DFT-r2SCAN gives Ba₃Ti₂S₇ in I4/mmm (remark: has imaginary modes) an electronic part of the relative permittivity (εel) of 11.5, a real part of the refractive index of 3.40, a birefringence Δn of 0.727, a sub-bandgap reflectance of 0.297, an electronic contribution to the polarizability of 54.2 Å³ per formula unit and a highest infrared-active longitudinal optical mode frequency of 388 cm⁻¹.
DFT-r2SCAN gives KMoO₃(IO₃) in P2₁/c an electronic part of the relative permittivity (εel) of 3.61, an ionic permittivity of 8.51, a real part of the refractive index of 1.90, a birefringence Δn of 0.295, a sub-bandgap reflectance of 0.096 and an electronic contribution to the polarizability of 15.6 Å³ per formula unit.